Formula; Functional; Remark; n-type Schottky barrier [eV]; p-type Schottky barrier [eV]
lanthanum monotelluride (100)/ScNiSb(110) contact; r²SCAN+rVV10 with HSE06 band edges; this method failed a lab check: a barrier's change between two metals on one substrate; 0.23; 0.13
yttrium monosilicide (010)/lanthanum fluoride selenide (101̄2) contact; r²SCAN+rVV10 with HSE06 band edges; this method failed a lab check: a barrier's change between two metals on one substrate; -0.05; 2.50